DFT results

* niobium dioxide in P21/c, monoclinic, neutral O vacancy, site 4e at 0.12 0.73 0.4, O-rich: DFT-r2SCAN net magnetic moment change Δμ 0.0 μ_B
* PtNiF6 in R-3, rhombohedral, neutral Ni vacancy, Ni-rich: r²SCAN+U net magnetic moment change Δμ -4 μ_B
* Cr2SrO4 in Pmmn, orthorhombic, neutral O vacancy, site 4e at 0.25 0.58 0.17, O-rich: r²SCAN+U net magnetic moment change Δμ 0.0 μ_B
* Ruddlesden-Popper strontium orthotitanate in I4/mmm, tetragonal, neutral Sr vacancy, Sr-rich: DFT-r2SCAN net magnetic moment change Δμ 0.0 μ_B
* cubic perovskite potassium nickel trifluoride, neutral F vacancy, F-rich: r²SCAN+U net magnetic moment change Δμ 1 μ_B
* Hf7Ca2O16 in R-3, rhombohedral, neutral Ca vacancy, Ca-rich: DFT-r2SCAN net magnetic moment change Δμ 0.0 μ_B
* YMo16O44 in P1, neutral Y vacancy, Y-rich: r²SCAN+U (remark: Another defect let the crystal relax to a form that is 6 meV per atom lower, so the crystal is unstable at 0 K, and these numbers are for the undistorted form) net magnetic moment change Δμ 3 μ_B